According to mBJ, Ge3Si5 [R3m] (+0.8% uniaxial strain along [0001]) has a calculated direct band gap of 1.448 eV.